{"formula": "monoclinic Y₄IrTe₂Se", "sg": "P2/m, monoclinic", "xc": "r2SCAN+rVV10", "shear modulus [GPa]": 36.5, "Young's modulus [GPa]": 92.9, "Poisson ratio": 0.27, "density [g/cm³]": 6.82, "hydrostatic bulk modulus [GPa]": 67.9, "universal anisotropy index": 0.73}
{"formula": "tetragonal Ta₂NbW", "sg": "P4/mmm, tetragonal", "xc": "DFT (r2SCAN)", "shear modulus [GPa]": 50.9, "Young's modulus [GPa]": 142, "Poisson ratio": 0.39, "density [g/cm³]": 15.2, "hydrostatic bulk modulus [GPa]": 217, "universal anisotropy index": 0.24}
{"formula": "tetragonal Cr₂Pd₉Sn", "sg": "P4/mmm, tetragonal", "xc": "DFT (r2SCAN)", "shear modulus [GPa]": 53.8, "Young's modulus [GPa]": 146, "Poisson ratio": 0.36, "density [g/cm³]": 10.8, "hydrostatic bulk modulus [GPa]": 168, "universal anisotropy index": 1.5}
{"formula": "rhombohedral PrMg₂Ni₉", "sg": "R-3m, rhombohedral", "xc": "DFT (r2SCAN)", "shear modulus [GPa]": 68, "Young's modulus [GPa]": 175}
{"formula": "Mg5ZrPd4", "sg": "P4/mmm", "xc": "DFT (r2SCAN)", "shear modulus [GPa]": 30.5, "Young's modulus [GPa]": 82.3, "Poisson ratio": 0.35, "density [g/cm³]": 6.22, "hydrostatic bulk modulus [GPa]": 91.1, "universal anisotropy index": 3.9}
{"formula": "triclinic Cu₂PS₅", "sg": "P1, triclinic", "xc": "r2SCAN+rVV10", "shear modulus [GPa]": 18.1, "Young's modulus [GPa]": 45.6, "Poisson ratio": 0.26, "density [g/cm³]": 3.28, "hydrostatic bulk modulus [GPa]": 28.1, "universal anisotropy index": 1.9}
{"formula": "tetragonal Ca₂Sc₂CBi₂", "sg": "I4/mmm, tetragonal", "xc": "DFT (r2SCAN)", "shear modulus [GPa]": 41.6, "Young's modulus [GPa]": 102, "Poisson ratio": 0.22, "density [g/cm³]": 5.84, "hydrostatic bulk modulus [GPa]": 59.6, "universal anisotropy index": 0.89}
{"formula": "orthorhombic Ca₂Mn₂O₅", "sg": "Pbam, orthorhombic", "xc": "r2SCAN+U", "shear modulus [GPa]": 72.8, "Young's modulus [GPa]": 182, "Poisson ratio": 0.25, "density [g/cm³]": 4.35, "hydrostatic bulk modulus [GPa]": 119, "universal anisotropy index": 0.92}
{"formula": "Mn6IrAl", "sg": "Amm2", "xc": "DFT (r2SCAN)", "shear modulus [GPa]": 66, "Young's modulus [GPa]": 165}
{"formula": "Ni8As", "sg": "I4/mmm", "xc": "DFT (r2SCAN)", "shear modulus [GPa]": 84.6, "Young's modulus [GPa]": 223, "Poisson ratio": 0.32, "density [g/cm³]": 9.29, "hydrostatic bulk modulus [GPa]": 208, "universal anisotropy index": 0.83}
{"formula": "Ni2GaAl2", "sg": "P-3m1", "xc": "DFT (r2SCAN)", "shear modulus [GPa]": 93.6, "Young's modulus [GPa]": 232, "Poisson ratio": 0.24, "density [g/cm³]": 5.91, "hydrostatic bulk modulus [GPa]": 147, "universal anisotropy index": 0.12}
{"formula": "Pd4CuAl5", "sg": "P4/mmm", "xc": "DFT (r2SCAN)", "shear modulus [GPa]": 60.9, "Young's modulus [GPa]": 163, "Poisson ratio": 0.33, "density [g/cm³]": 7.42, "hydrostatic bulk modulus [GPa]": 164, "universal anisotropy index": 1.6}
{"formula": "orthorhombic TlHgCl₃", "sg": "Pnma, orthorhombic", "xc": "r2SCAN+rVV10", "shear modulus [GPa]": 8.8, "Young's modulus [GPa]": 23.0, "Poisson ratio": 0.31, "density [g/cm³]": 6.34, "hydrostatic bulk modulus [GPa]": 19.1, "universal anisotropy index": 1.6}
{"formula": "SrCoSi", "sg": "P4/nmm", "xc": "r2SCAN+rVV10", "shear modulus [GPa]": 31.9, "Young's modulus [GPa]": 76.9, "Poisson ratio": 0.21, "density [g/cm³]": 4.30, "hydrostatic bulk modulus [GPa]": 36.7, "universal anisotropy index": 2.3}
{"formula": "Li4Hg16Cd13Mn2Se32", "sg": "Cmm2", "xc": "r2SCAN+rVV10", "shear modulus [GPa]": 13, "Young's modulus [GPa]": 35}
{"formula": "monoclinic La₄Ru₃", "sg": "C2/m, monoclinic", "xc": "DFT (r2SCAN)", "shear modulus [GPa]": 12.4, "Young's modulus [GPa]": 34.8, "Poisson ratio": 0.41, "density [g/cm³]": 8.25, "hydrostatic bulk modulus [GPa]": 60.6, "universal anisotropy index": 1.1}